Calculated properties

When CuMn2InTe4 in I-42m is calculated with r2SCAN, the unit cell volume is 492.3 Å³ and the number of formula units Z is 2.
When Na2Sc(CO3)(PO4) in P21/m is calculated with r2SCAN, the unit cell volume is 314.4 Å³ and the number of formula units Z is 2.
We ran PET-OMAD-S (machine-learned potential) on In3NPSb in P3m1, trigonal and found that its unit cell volume is 146.5 Å³ and its number of atoms in the cell is 6.
We ran r2SCAN on Li2TiAg3 intermetallic in P4/nmm, tetragonal and found that its unit cell volume is 207.5 Å³, its number of atoms in the cell is 12 and its volume per atom is 17.29 Å³.
When cesium strontium cadmium arsenide (Cs2SrCdAs2) in P-4m2, tetragonal is calculated with rMS-RPBEl, the unit cell volume (6 atoms) is 231.0 Å³ and the volume per atom is 38.50 Å³.
When lead zirconium oxide (Pb2ZrO6) in P-31m, trigonal is calculated with HSE06+D3, the unit cell volume (Z = 1) is 126.5 Å³.
We ran r2SCAN on AcAuAsH in P3m1, trigonal and found that its unit cell volume (4 atoms) is 80.52 Å³ and its volume per atom is 20.13 Å³.
When vacancy-ordered double perovskite Rb2SnCl6 is calculated with MACE-MPA-0 (machine-learned potential), the unit cell volume (36 atoms) is 1134 Å³.
When osmium silicide (Os3Si) in Fm-3m, cubic is calculated with TM, the unit cell volume (16 atoms) is 219.5 Å³ and the volume per atom is 13.72 Å³.
We ran HSE06 on titanium aluminum nitride (Ti4AlN3) in P63/mmc, hexagonal and found that its unit cell volume (Z = 2) is 177.2 Å³.
We ran EAM (force field) on WTiAl10 intermetallic in P312, trigonal and found that its unit cell volume is 204.2 Å³ and its number of atoms in the cell is 12.
We ran PBE+D4 on trigonal Se and found that its unit cell volume is 73.03 Å³, its number of atoms in the cell is 3 and its volume per atom is 24.34 Å³.
When Y5Ni2Bi intermetallic in I4/mcm, tetragonal is calculated with PBEsol, the unit cell volume is 770.3 Å³ and the number of formula units Z is 4.
When yttrium zirconium nitride (YZr2N3) in I4/mmm, tetragonal is calculated with r2SCAN, the unit cell volume (12 atoms) is 153.6 Å³.
When SrCa3Ag4 in Pmm2 is calculated with r2SCAN, the unit cell volume (8 atoms) is 224.2 Å³.
When titanium ruthenium nickel silicide (TiRuNiSi2) in I-4m2, tetragonal is calculated with PET-OMat-S (machine-learned potential), the unit cell volume (10 atoms) is 140.8 Å³.
We ran PET-OMat-S (machine-learned potential) on Hg2TeS in P-4m2, tetragonal and found that its unit cell volume is 127.1 Å³ and its number of formula units Z is 1.
When Zr4Zn3In intermetallic in P4/mmm, tetragonal is calculated with r2SCAN, the unit cell volume (Z = 1) is 154.2 Å³.
We ran HISS on SrRuFeB2 in I-4m2 and found that its unit cell volume (10 atoms) is 158.8 Å³.
We ran PBEsol on MnFe2Ni intermetallic in I4/mmm, tetragonal (remark: doubtful) and found that its unit cell volume (Z = 2) is 85.33 Å³.
We ran OFR2 on thallium palladium arsenide (TlPd5As) in P4/mmm, tetragonal and found that its unit cell volume is 113.7 Å³ and its number of atoms in the cell is 7.
We ran PBEsol on barium strontium cadmium arsenide (BaSrCdAs2) in Cmc21, orthorhombic and found that its unit cell volume (Z = 4) is 588.4 Å³.
We ran PBEsol on In4Al3NAs6 in R3m and found that its unit cell volume (hexagonal axes, Z = 3) is 1006 Å³ and its volume per atom is 23.95 Å³.
We ran r2SCAN on lead molybdenum oxide (Pb3Mo2O7) in I4/mmm, tetragonal and found that its unit cell volume (24 atoms) is 330.5 Å³.